At the DFT (PBEsol) level, Hg3Zn3SeS3Te2 (Cm) shows a cell volume V (Z = 2) of 615.4 Å³.